K2PbZnO4 in P2/c | r²SCAN | unit cell volume (16 atoms): 227.4 Å³
TlGaPAs in R3m | PW91 | unit cell volume (hexagonal axes, 12 atoms): 313.5 Å³ | volume per atom: 26.12 Å³
GaInP2 in Ima2 | PBEsol | unit cell volume: 725.9 Å³ | number of atoms in the cell: 32
In3BP2As2 in Pmm2 | PET-OMAD-S (machine-learned potential) | unit cell volume (Z = 1): 179.9 Å³ | volume per atom: 22.49 Å³
HgMg4SSe4 in R3m | PET-OMAD-S (machine-learned potential) | unit cell volume (hexagonal axes): 777.7 Å³ | number of atoms in the cell: 30
MoW in Cmm2 | EAM (force field) | unit cell volume: 189.6 Å³ | number of formula units Z: 6 | volume per atom: 15.80 Å³
cubic titanium trialuminide | TM | unit cell volume: 61.32 Å³ | number of atoms in the cell: 4 | volume per atom: 15.33 Å³
In12Ga4Ir2O15 in Pnn2 | r²SCAN | unit cell volume (66 atoms): 1005 Å³